Formula & Space group & Method & Result \\
\hline
VO2Te & C2/m & r2SCAN+U+rVV10 & elastic tensor component C46 0.5 GPa \\
La2Ni & C2/m & r2SCAN & elastic tensor component C11 42.5 GPa; elastic tensor component C12 24.2 GPa; elastic tensor component C13 18.5 GPa; elastic tensor component C22 68.4 GPa; elastic tensor component C23 29.7 GPa; elastic tensor component C33 51.9 GPa \\
Pt9GaSn2 & P4/mmm & r2SCAN & elastic tensor component C11 306 GPa; elastic tensor component C12 190 GPa; elastic tensor component C13 188 GPa; elastic tensor component C33 306 GPa; elastic tensor component C44 81.4 GPa; elastic tensor component C66 81.6 GPa \\
ScZr4N4 & I4/m & r2SCAN & elastic tensor component C16 3.3 GPa \\
Sr2FeUO6 & P2_1/c & r2SCAN+U & elastic tensor component C11 179 GPa; elastic tensor component C12 85.6 GPa; elastic tensor component C13 95.1 GPa; elastic tensor component C22 153 GPa; elastic tensor component C23 89.6 GPa; elastic tensor component C33 214 GPa \\
Pd2Zn2In & P4/mbm & r2SCAN & elastic tensor component C11 166 GPa; elastic tensor component C12 116 GPa; elastic tensor component C13 102 GPa; elastic tensor component C33 123 GPa; elastic tensor component C44 51.7 GPa; elastic tensor component C66 31.6 GPa \\
Ti4C2SbSe & P-6m2 & r2SCAN & elastic tensor component C11 255 GPa; elastic tensor component C12 129 GPa; elastic tensor component C13 91.4 GPa; elastic tensor component C33 290 GPa; elastic tensor component C44 113 GPa \\
YMg2Au & Cmcm & r2SCAN & elastic tensor component C11 78.5 GPa; elastic tensor component C12 69.8 GPa; elastic tensor component C13 55.1 GPa; elastic tensor component C22 93.9 GPa; elastic tensor component C23 40.2 GPa; elastic tensor component C33 84.2 GPa \\
Ca2MgPd2 & C2/c & r2SCAN & elastic tensor component C44 22.3 GPa; elastic tensor component C55 24.3 GPa; elastic tensor component C66 26.8 GPa; elastic tensor component C15 -7.5 GPa; elastic tensor component C25 -0.2 GPa; elastic tensor component C35 0.0 GPa \\
Sc2TiP3 & C2/m & r2SCAN & elastic tensor component C46 24.0 GPa \\
Ti4C2SeS & P-6m2 & r2SCAN & elastic tensor component C11 337 GPa; elastic tensor component C12 95.9 GPa; elastic tensor component C13 99.2 GPa; elastic tensor component C33 357 GPa; elastic tensor component C44 152 GPa \\
Sc4TiIn3 & I4/mmm & r2SCAN & elastic tensor component C11 144 GPa; elastic tensor component C12 12.3 GPa; elastic tensor component C13 67.6 GPa; elastic tensor component C33 92.0 GPa; elastic tensor component C44 68.5 GPa; elastic tensor component C66 16.8 GPa \\
MnCrN2 & P6_3/mmc & r2SCAN & elastic tensor component C11 396 GPa; elastic tensor component C12 89.3 GPa; elastic tensor component C13 85.5 GPa; elastic tensor component C33 553 GPa; elastic tensor component C44 85.4 GPa \\
BaZn3Sn4O12 & Im-3 & r2SCAN & elastic tensor component C11 334 GPa; elastic tensor component C12 116 GPa; elastic tensor component C44 72.5 GPa \\
HoHSe & P-6m2 & r2SCAN & elastic tensor component C11 188 GPa; elastic tensor component C12 52.3 GPa; elastic tensor component C13 37.0 GPa; elastic tensor component C33 198 GPa; elastic tensor component C44 69.7 GPa \\
Y2Fe2Al2C & C2/m & r2SCAN & elastic tensor component C44 60.9 GPa; elastic tensor component C55 60.7 GPa; elastic tensor component C66 89.2 GPa; elastic tensor component C15 -2.5 GPa; elastic tensor component C25 -4.1 GPa; elastic tensor component C35 16.2 GPa \\
Y6PTe3Se2 & C2/m & r2SCAN+rVV10 & elastic tensor component C46 23.5 GPa \\
C11H10N2O5 & P-1 & r2SCAN+rVV10 & elastic tensor component C44 6.2 GPa; elastic tensor component C55 13.3 GPa; elastic tensor component C66 3.9 GPa; elastic tensor component C14 4.8 GPa; elastic tensor component C15 2.8 GPa; elastic tensor component C16 1.3 GPa \\
K5TlBr6 & C2/m & r2SCAN+rVV10 & elastic tensor component C44 15.3 GPa; elastic tensor component C55 15.3 GPa; elastic tensor component C66 9.9 GPa; elastic tensor component C15 -7.7 GPa; elastic tensor component C25 7.7 GPa; elastic tensor component C35 0.0 GPa \\
Ca3Al2Si3 & Cmcm & r2SCAN & elastic tensor component C44 35.5 GPa; elastic tensor component C55 50.6 GPa; elastic tensor component C66 30.7 GPa \\
P2H & C2/m & r2SCAN+rVV10 & elastic tensor component C44 11.3 GPa; elastic tensor component C55 9.7 GPa; elastic tensor component C66 10.3 GPa; elastic tensor component C15 1.9 GPa; elastic tensor component C25 3.9 GPa; elastic tensor component C35 -1.1 GPa \\
CuMnSb2Se5 & Cmc21 & r2SCAN+rVV10 & elastic tensor component C11 76.0 GPa; elastic tensor component C12 19.6 GPa; elastic tensor component C13 34.5 GPa; elastic tensor component C22 28.6 GPa; elastic tensor component C23 15.1 GPa; elastic tensor component C33 49.7 GPa \\
FePt5 & C2/m & r2SCAN & elastic tensor component C44 63.0 GPa; elastic tensor component C55 97.0 GPa; elastic tensor component C66 100 GPa; elastic tensor component C15 -12.2 GPa; elastic tensor component C25 12.9 GPa; elastic tensor component C35 5.3 GPa \\
NiU3O10 & P-1 & r2SCAN+U & elastic tensor component C44 68.9 GPa; elastic tensor component C55 69.7 GPa; elastic tensor component C66 78.1 GPa; elastic tensor component C14 -12.9 GPa; elastic tensor component C15 -5.9 GPa; elastic tensor component C16 2.4 GPa \\
CaY2Au4In & R-3m & r2SCAN & elastic tensor component C11 127 GPa; elastic tensor component C12 71.1 GPa; elastic tensor component C13 61.7 GPa; elastic tensor component C33 125 GPa; elastic tensor component C44 22.5 GPa; elastic tensor component C14 -1.2 GPa \\
Pd6ZnSb2 & P-62m & r2SCAN & elastic tensor component C11 206 GPa; elastic tensor component C12 126 GPa; elastic tensor component C13 138 GPa; elastic tensor component C33 129 GPa; elastic tensor component C44 56.5 GPa \\
MnSiO3 (manganese(II) metasilicate) & C2/c & r2SCAN+U & elastic tensor component C44 62.5 GPa; elastic tensor component C55 37.4 GPa; elastic tensor component C66 49.7 GPa; elastic tensor component C15 28.8 GPa; elastic tensor component C25 16.9 GPa; elastic tensor component C35 28.6 GPa \\
C14H28CoN2O12 & P-1 & r2SCAN+U+rVV10 & elastic tensor component C44 3.6 GPa; elastic tensor component C55 12.1 GPa; elastic tensor component C66 3.5 GPa; elastic tensor component C14 -1.0 GPa; elastic tensor component C15 2.0 GPa; elastic tensor component C16 2.5 GPa \\
ScAlSi2 & I-4m2 & r2SCAN & elastic tensor component C11 171 GPa; elastic tensor component C12 104 GPa; elastic tensor component C13 51.1 GPa; elastic tensor component C33 163 GPa; elastic tensor component C44 46.2 GPa; elastic tensor component C66 111 GPa \\
SrLa2Si6 & P6/mmm & r2SCAN & elastic tensor component C11 92.8 GPa; elastic tensor component C12 85.8 GPa; elastic tensor component C13 42.2 GPa; elastic tensor component C33 126 GPa; elastic tensor component C44 59.1 GPa \\
Sr3Au2Zn4 & C2/m & r2SCAN & elastic tensor component C46 1.5 GPa \\
Sr3LaMn2W2O12 & P1 & r2SCAN+U & elastic tensor component C44 76.1 GPa; elastic tensor component C55 68.1 GPa; elastic tensor component C66 58.0 GPa; elastic tensor component C14 -3.3 GPa; elastic tensor component C15 7.9 GPa; elastic tensor component C16 0.8 GPa \\